Calculated properties

At the DFT (r2SCAN) level, YScZr (I4mm) shows a ρλ figure of merit for basal-plane transport of 9.648 10⁻¹⁶ Ω m² and a ρ_0λ along c of 17.34 10⁻¹⁶ Ω m².
At the DFT (PBEsol) level, Pt2AuZn3 (P4/mmm) shows a ρλ figure of merit for basal-plane transport of 12.89 10⁻¹⁶ Ω m², a ρ_0λ along c of 9.320 10⁻¹⁶ Ω m², a polycrystalline Poisson's ratio ν (Hill average) of 0.370, a v_L (polycrystal) of 4.016 km s⁻¹, a transverse acoustic velocity v_T in polycrystalline form of 1.823 km s⁻¹ and a Debye temperature from elastic constants of 251.3 K.
At the DFT (PBEsol) level, CuAgSn (R-3m) shows a ρλ figure of merit for basal-plane transport of 10.32 10⁻¹⁶ Ω m², a ρ_0λ along c of 21.00 10⁻¹⁶ Ω m², a polycrystalline Poisson's ratio ν (Hill average) of 0.375, a v_L (polycrystal) of 3.794 km s⁻¹, a transverse acoustic velocity v_T in polycrystalline form of 1.696 km s⁻¹ and a Debye temperature from elastic constants of 214.3 K.
According to DFT (r2SCAN), HfAs (P4/nmm) (remark: doubtful) has a ρλ figure of merit for basal-plane transport of 9.890 10⁻¹⁶ Ω m² and a ρ_0λ along c of 9.843 10⁻¹⁶ Ω m².
At the DFT (r2SCAN) level, TiNbP2 (R3m) shows a ρλ figure of merit for basal-plane transport of 14.25 10⁻¹⁶ Ω m² and a ρ_0λ along c of 10.75 10⁻¹⁶ Ω m².
According to DFT (PBEsol), YRu2AlSi (I4mm) has a ρλ figure of merit for basal-plane transport of 31.23 10⁻¹⁶ Ω m², a ρ_0λ along c of 102.9 10⁻¹⁶ Ω m², a polycrystalline Poisson's ratio ν (Hill average) of 0.348, a v_L (polycrystal) of 5.527 km s⁻¹, a transverse acoustic velocity v_T in polycrystalline form of 2.669 km s⁻¹ and a Debye temperature from elastic constants of 347.3 K.
According to DFT (PBEsol), CaRu2Sb2 (I4/mmm) has a ρλ figure of merit for basal-plane transport of 26.23 10⁻¹⁶ Ω m², a ρ_0λ along c of 15.48 10⁻¹⁶ Ω m², a polycrystalline Poisson's ratio ν (Hill average) of 0.325, a v_L (polycrystal) of 4.548 km s⁻¹, a transverse acoustic velocity v_T in polycrystalline form of 2.317 km s⁻¹ and a Debye temperature from elastic constants of 279.0 K.